## trigonal N₂OTi₆ (#162)
r²SCAN, harmonic results
harmonic vibrational entropy at 298 K from r2SCAN: 162.0 J/(mol K)
r2SCAN maximum zone-center phonon frequency without the nonanalytic correction: 577 cm-1
softest unstable phonon frequency calculated with the r2SCAN functional (negative, or 0 if there is none): 0 cm-1
r2SCAN-calculated lowest optical vibrational frequency at Γ (minus sign for imaginary modes): 193 cm-1
average phonon frequency (r2SCAN): 335 cm-1
zero-point energy (r2SCAN): 62.3 meV/atom

## orthorhombic AlInO₄Zn (#63)
r²SCAN, harmonic results
harmonic vibrational entropy at 298 K from r2SCAN: 128.1 J/(mol K)
r2SCAN maximum zone-center phonon frequency without the nonanalytic correction: 790 cm-1
softest unstable phonon frequency calculated with the r2SCAN functional (negative, or 0 if there is none): 0 cm-1
r2SCAN-calculated lowest optical vibrational frequency at Γ (minus sign for imaginary modes): 80 cm-1
average phonon frequency (r2SCAN): 383 cm-1
zero-point energy (r2SCAN): 71.3 meV/atom

## cubic OTi₃Zn₂ (#213)
r²SCAN, harmonic results
harmonic vibrational entropy at 298 K from r2SCAN: 148.2 J/(mol K)
r2SCAN maximum zone-center phonon frequency without the nonanalytic correction: 489 cm-1
softest unstable phonon frequency calculated with the r2SCAN functional (negative, or 0 if there is none): 0 cm-1
r2SCAN-calculated lowest optical vibrational frequency at Γ (minus sign for imaginary modes): 123 cm-1
average phonon frequency (r2SCAN): 245 cm-1
zero-point energy (r2SCAN): 45.5 meV/atom

## tetragonal Ba₄Hf₃O₁₀ (#139)
r²SCAN, harmonic results
harmonic vibrational entropy at 298 K from r2SCAN: 452 J/(mol K)
r2SCAN maximum zone-center phonon frequency without the nonanalytic correction: 709 cm-1
softest unstable phonon frequency calculated with the r2SCAN functional (negative, or 0 if there is none): 0 cm-1
r2SCAN-calculated lowest optical vibrational frequency at Γ (minus sign for imaginary modes): 52 cm-1
average phonon frequency (r2SCAN): 269 cm-1
zero-point energy (r2SCAN): 50.1 meV/atom

## La2GdO3 (P-3m1)
r²SCAN, harmonic results
harmonic vibrational entropy at 298 K from r2SCAN: 171.6 J/(mol K)
r2SCAN maximum zone-center phonon frequency without the nonanalytic correction: 363 cm-1
softest unstable phonon frequency calculated with the r2SCAN functional (negative, or 0 if there is none): 0 cm-1
r2SCAN-calculated lowest optical vibrational frequency at Γ (minus sign for imaginary modes): 93 cm-1
average phonon frequency (r2SCAN): 220 cm-1
zero-point energy (r2SCAN): 41.0 meV/atom

## rhombohedral F₆FeTl (#148)
harmonic phonons (r²SCAN, with PBEsol+U's Born charges) results
harmonic vibrational entropy at 298 K from r2SCAN: 218.4 J/(mol K)
constant-volume heat capacity at 298 K (r2SCAN, harmonic approximation): 171.2 J/(mol K)
r2SCAN maximum zone-center phonon frequency without the nonanalytic correction: 564 cm-1
softest unstable phonon frequency calculated with the r2SCAN functional (negative, or 0 if there is none): 0 cm-1
r2SCAN-calculated lowest optical vibrational frequency at Γ (minus sign for imaginary modes): 112 cm-1
average phonon frequency (r2SCAN): 254 cm-1

## orthorhombic FeN₂Zr₄ (#63)
r²SCAN, harmonic results
harmonic vibrational entropy at 298 K from r2SCAN: 169.4 J/(mol K)
r2SCAN maximum zone-center phonon frequency without the nonanalytic correction: 490 cm-1
softest unstable phonon frequency calculated with the r2SCAN functional (negative, or 0 if there is none): 0 cm-1
r2SCAN-calculated lowest optical vibrational frequency at Γ (minus sign for imaginary modes): 76 cm-1
average phonon frequency (r2SCAN): 260 cm-1
zero-point energy (r2SCAN): 48.3 meV/atom

## orthorhombic AlGa₂N₃ (#44)
r²SCAN, harmonic results
harmonic vibrational entropy at 298 K from r2SCAN: 83.4 J/(mol K)
r2SCAN maximum zone-center phonon frequency without the nonanalytic correction: 714 cm-1
softest unstable phonon frequency calculated with the r2SCAN functional (negative, or 0 if there is none): 0 cm-1
r2SCAN-calculated lowest optical vibrational frequency at Γ (minus sign for imaginary modes): 180 cm-1
average phonon frequency (r2SCAN): 458 cm-1
zero-point energy (r2SCAN): 85.2 meV/atom

## Li3Ni7TiO11 (P1)
harmonic phonons (r²SCAN, with PBEsol+U's Born charges) results
harmonic vibrational entropy at 298 K from r2SCAN: 385 J/(mol K)
constant-volume heat capacity at 298 K (r2SCAN, harmonic approximation): 431 J/(mol K)
r2SCAN maximum zone-center phonon frequency without the nonanalytic correction: 624 cm-1
r2SCAN-calculated lowest optical vibrational frequency at Γ (minus sign for imaginary modes): 149 cm-1
average phonon frequency (r2SCAN): 343 cm-1
zero-point energy (r2SCAN): 63.8 meV/atom

## MgZn4Se5 (P3m1)
r²SCAN, harmonic results
harmonic vibrational entropy at 298 K from r2SCAN: 357 J/(mol K)
r2SCAN maximum zone-center phonon frequency without the nonanalytic correction: 341 cm-1
r2SCAN-calculated lowest optical vibrational frequency at Γ (minus sign for imaginary modes): 20 cm-1
average phonon frequency (r2SCAN): 161 cm-1
zero-point energy (r2SCAN): 29.9 meV/atom
maximum phonon frequency (r2SCAN): 341 cm-1

## tetragonal GeScZn₂ (#123)
r²SCAN, harmonic results
harmonic vibrational entropy at 298 K from r2SCAN: 140.4 J/(mol K)
r2SCAN maximum zone-center phonon frequency without the nonanalytic correction: 276 cm-1
softest unstable phonon frequency calculated with the r2SCAN functional (negative, or 0 if there is none): 0 cm-1
r2SCAN-calculated lowest optical vibrational frequency at Γ (minus sign for imaginary modes): 106 cm-1
average phonon frequency (r2SCAN): 155 cm-1
zero-point energy (r2SCAN): 28.8 meV/atom

## tetragonal Al₄CoCu₃ (#123)
r²SCAN, harmonic results
harmonic vibrational entropy at 298 K from r2SCAN: 217.6 J/(mol K)
r2SCAN maximum zone-center phonon frequency without the nonanalytic correction: 393 cm-1
softest unstable phonon frequency calculated with the r2SCAN functional (negative, or 0 if there is none): 0 cm-1
r2SCAN-calculated lowest optical vibrational frequency at Γ (minus sign for imaginary modes): 105 cm-1
average phonon frequency (r2SCAN): 223 cm-1
zero-point energy (r2SCAN): 41.5 meV/atom

## orthorhombic F₂MgO₂Sn (#47)
r²SCAN, harmonic results
harmonic vibrational entropy at 298 K from r2SCAN: 112.2 J/(mol K)
r2SCAN maximum zone-center phonon frequency without the nonanalytic correction: 794 cm-1
softest unstable phonon frequency calculated with the r2SCAN functional (negative, or 0 if there is none): 0 cm-1
r2SCAN-calculated lowest optical vibrational frequency at Γ (minus sign for imaginary modes): 40 cm-1
average phonon frequency (r2SCAN): 350 cm-1
zero-point energy (r2SCAN): 65.0 meV/atom

## Li4Zn3In (P-4m2)
r²SCAN, harmonic results
harmonic vibrational entropy at 298 K from r2SCAN: 241.6 J/(mol K)
r2SCAN maximum zone-center phonon frequency without the nonanalytic correction: 409 cm-1
softest unstable phonon frequency calculated with the r2SCAN functional (negative, or 0 if there is none): 0 cm-1
r2SCAN-calculated lowest optical vibrational frequency at Γ (minus sign for imaginary modes): 70 cm-1
average phonon frequency (r2SCAN): 212 cm-1
zero-point energy (r2SCAN): 39.5 meV/atom

## BaGa2GeSe6 (P1)
r²SCAN, harmonic results
harmonic vibrational entropy at 298 K from r2SCAN: 397 J/(mol K)
r2SCAN maximum zone-center phonon frequency without the nonanalytic correction: 291 cm-1
softest unstable phonon frequency calculated with the r2SCAN functional (negative, or 0 if there is none): 0 cm-1
r2SCAN-calculated lowest optical vibrational frequency at Γ (minus sign for imaginary modes): 44 cm-1
average phonon frequency (r2SCAN): 146 cm-1
zero-point energy (r2SCAN): 27.1 meV/atom

## tetragonal CaNi₄P₂ (#136)
r²SCAN, harmonic results
harmonic vibrational entropy at 298 K from r2SCAN: 180.6 J/(mol K)
r2SCAN maximum zone-center phonon frequency without the nonanalytic correction: 381 cm-1
softest unstable phonon frequency calculated with the r2SCAN functional (negative, or 0 if there is none): 0 cm-1
r2SCAN-calculated lowest optical vibrational frequency at Γ (minus sign for imaginary modes): 123 cm-1
average phonon frequency (r2SCAN): 228 cm-1
zero-point energy (r2SCAN): 42.4 meV/atom